compound & space group & system & method & remark & result \\
\hline
KCu$_{2}$Se$_{2}$ & I4/mmm & non-spin-polarized & DFT (PBE) & - & mass density 4.87 g cm⁻³; atomisation energy per atom 3.17 eV/atom; density of states at the Fermi level 0.57 per eV per atom \\
Sr$_{2}$P$_{2}$O$_{7}$ & C2/c & - & PBEsol ΔSCF & - & Ce³⁺ Stokes shift 0.34 eV \\
RuPo2 & Pa-3 & - & r2SCAN+rVV10 & - & total magnetic moment per atom 0.00 Bohr magnetons per atom \\
La$_{2}$CuAu$_{2}$ & P4/mbm & - & DFT (PBE) & - & formation energy -0.55 eV/atom \\
hcp Lu & - & biaxially strained by +3% in the (0001) plane & DFT (r2SCAN) & - & density of states within about 0.2 eV of the Fermi energy 1.645 states/eV per atom; mean Fermi speed 3.068 10⁵ m/s; Drude ħω_p (rms average over x, y and z) 4.043 eV; ω$_{p}$ (basal plane) 3.491 eV; c-axis unscreened plasma energy 4.968 eV; (ρλ)_avg over directions 10.43 10⁻¹⁶ Ω m² \\
LiNpO4 & Cmmm & - & r2SCAN+rVV10 & - & average volume per atom 11.9 A^3/atom \\
Zr$_{2}$PI$_{2}$ & P-3m1 & - & phonons alone in PBEsol, at 300 K & - & electronic mean free path ℓ at T = 300 K 8.2 nm \\
Hf$_{2}$NbCN$_{2}$ & I4mm & - & DFT (LDA) & doubtful: it includes the strain energy of another functional's geometry & formation energy -1.64 eV/atom \\
HfSnS$_{2}$Se$_{2}$ & P2/m & atomically thin sheet, 2L & r2SCAN+D3(BJ) & - & cleavage energy E$_{cl}$ 0.31 J/m² \\
PbIn$_{6}$I$_{10}$ & P-31c & - & r2SCAN+rVV10 & - & total magnetic moment per atom 0.00 Bohr magnetons per atom \\
Cs$_{2}$AgI$_{5}$ & Pm & - & r2SCAN+rVV10 & - & total magnetic moment per atom 0.00 Bohr magnetons per atom \\
MoVC & P3m1 & - & DFT (PBEsol) & - & Debye temperature from elastic wave velocities 660.8 K \\